| Crystal | Space group | Theory | Result |
|---|---|---|---|
| In₂TeS | Ima2, #46 | r²SCAN-L | unit-cell volume 478.1 Å³; number of formula units Z 4 |
| BeMgO₂ | Cm, #8 | DFT (r2SCAN) | unit-cell volume (16 atoms) 147.0 Å³ |
| YBe₂B₂O₇H | C2, #5 | r²SCAN+rVV10 | unit-cell volume 257.1 Å³; number of formula units Z 2 |
| C₁₂H₁₇NO₃ | P-1, #2 | r²SCAN+rVV10 | unit-cell volume (66 atoms) 574.2 Å³ |
| MoTa₃ | P4/nmm, #129 | DFT (PBEsol) | unit-cell volume 135.7 Å³; number of atoms in the cell 8 |
| GaAg₂EuGe | I4mm, #107 | hybrid DFT (HSE06) | unit-cell volume (Z = 2) 215.6 Å³ |
| Pd₃Li₂B | P4₃32, #212 | BLYP | unit-cell volume 331.7 Å³; number of atoms in the cell 24 |
| IrFe₄ | I4/m, #87 | DFT (PBEsol) | unit-cell volume (10 atoms) 117.8 Å³ |